First-principles data

Calculations on ScPd2Pt5 (I4/mmm) with r²SCAN yield an interband ε2 (0.5 eV) of 100, an interband ε2 (0.75 eV) of 71, an interband ε2 (1 eV) of 60, an interband ε2 (1.25 eV) of 51, an interband ε2 (1.5 eV) of 39 and an interband ε2 (2 eV) of 29.

With r²SCAN, we obtain for orthorhombic RhGe (Pnma) an interband ε2 (0.5 eV) of 17, an interband ε2 (0.75 eV) of 9.5, an interband ε2 (1 eV) of 9.0, an interband ε2 (1.25 eV) of 10, an interband ε2 (1.5 eV) of 12 and an interband ε2 (2 eV) of 20.

Calculations on tetragonal Al₃AgSc₄ (P4/mmm) with r²SCAN yield an interband ε2 (0.5 eV) of 39, an interband ε2 (0.75 eV) of 34, an interband ε2 (1 eV) of 33, an interband ε2 (1.25 eV) of 24, an interband ε2 (1.5 eV) of 29 and an interband ε2 (2 eV) of 22.

Calculations on NbNiCuZn (P4mm) with r²SCAN yield an interband ε2 (3 eV) of 16 and an interband ε2 (5 eV) of 9.5.

With r²SCAN, we obtain for tetragonal Al₃AgPd₄La₂ (P-4m2) an interband ε2 (3 eV) of 6.9 and an interband ε2 (5 eV) of 5.7.

With r²SCAN, we obtain for tetragonal Ir₅VSc₂B₂ (P4/mbm) an interband ε2 (3 eV) of 21 and an interband ε2 (5 eV) of 13.

With r²SCAN, we obtain for monoclinic Al₄Pd₂La₃ (C2/m) an interband ε2 (3 eV) of 8.2 and an interband ε2 (5 eV) of 7.0.

Calculations on α-Al₃Y with r²SCAN yield an interband ε2 (3 eV) of 20 and an interband ε2 (5 eV) of 7.0.

With r²SCAN, we obtain for cubic InNiCoZr (F-43m) an interband ε2 (3 eV) of 15 and an interband ε2 (5 eV) of 11.

With r²SCAN, we obtain for tetragonal InMg₈ (I4/mmm) an interband ε2 (0.5 eV) of 183, an interband ε2 (0.75 eV) of 80, an interband ε2 (1 eV) of 48, an interband ε2 (1.25 eV) of 45, an interband ε2 (1.5 eV) of 32 and an interband ε2 (2 eV) of 11.

With r²SCAN, we obtain for monoclinic CoSc₂Ge₃ (Cm) an interband ε2 (3 eV) of 15 and an interband ε2 (5 eV) of 11.

With r²SCAN, we obtain for orthorhombic GaHo (Cmcm) an interband ε2 (3 eV) of 9.9 and an interband ε2 (5 eV) of 11.

Calculations on tetragonal InAu₁₂Mg₃ (P4/mmm) with r²SCAN yield an interband ε2 (0.5 eV) of 78, an interband ε2 (0.75 eV) of 25, an interband ε2 (1 eV) of 11, an interband ε2 (1.25 eV) of 5.8, an interband ε2 (1.5 eV) of 4.2 and an interband ε2 (2 eV) of 7.7.

Calculations on tetragonal PtMoNb₆ (I4/mmm) with r²SCAN yield an interband ε2 (3 eV) of 18 and an interband ε2 (5 eV) of 16.

Calculations on tetragonal AlCuPt₂ (P4/mmm) with r²SCAN yield an interband ε2 (0.5 eV) of 19, an interband ε2 (0.75 eV) of 33, an interband ε2 (1 eV) of 54, an interband ε2 (1.25 eV) of 52, an interband ε2 (1.5 eV) of 33 and an interband ε2 (2 eV) of 22.

With r²SCAN, we obtain for rhombohedral GaInPd₂Sc₄ (R-3m) an interband ε2 (3 eV) of 9.2 and an interband ε2 (5 eV) of 13.

Calculations on hexagonal Au₂Pd₃Ac (P6/mmm) with r²SCAN yield an interband ε2 (0.5 eV) of 26, an interband ε2 (0.75 eV) of 27, an interband ε2 (1 eV) of 25, an interband ε2 (1.25 eV) of 28, an interband ε2 (1.5 eV) of 25 and an interband ε2 (2 eV) of 21.

With r²SCAN, we obtain for tetragonal Ni₄SrGe₆ (I-42m) an interband ε2 (0.5 eV) of 92, an interband ε2 (0.75 eV) of 47, an interband ε2 (1 eV) of 32, an interband ε2 (1.25 eV) of 20, an interband ε2 (1.5 eV) of 20 and an interband ε2 (2 eV) of 25.

Calculations on monoclinic Cu₃Ni₂La₂ (C2/m) with r²SCAN yield an interband ε2 (0.5 eV) of 70, an interband ε2 (0.75 eV) of 49, an interband ε2 (1 eV) of 39, an interband ε2 (1.25 eV) of 32, an interband ε2 (1.5 eV) of 27 and an interband ε2 (2 eV) of 19.

Calculations on monoclinic Ni₄La₃Si₂ (C2/m) with r²SCAN yield an interband ε2 (0.5 eV) of 67, an interband ε2 (0.75 eV) of 46, an interband ε2 (1 eV) of 36, an interband ε2 (1.25 eV) of 27, an interband ε2 (1.5 eV) of 21 and an interband ε2 (2 eV) of 17.

With r²SCAN, we obtain for tetragonal Ra₃Tl₂O₅Cl₂ (I4/mmm) an interband ε2 (3 eV) of 1.5 and an interband ε2 (5 eV) of 2.2.

Calculations on cubic Sn₃Pr (Pm-3m) with r²SCAN yield an interband ε2 (0.5 eV) of 90, an interband ε2 (0.75 eV) of 38, an interband ε2 (1 eV) of 39, an interband ε2 (1.25 eV) of 42, an interband ε2 (1.5 eV) of 35 and an interband ε2 (2 eV) of 21.

Calculations on orthorhombic PtPd₃B (Imma) with r²SCAN yield an interband ε2 (3 eV) of 9.6 and an interband ε2 (5 eV) of 6.3.

With r²SCAN, we obtain for tetragonal NbScSb (I4/mmm) an interband ε2 (3 eV) of 9.6 and an interband ε2 (5 eV) of 8.7.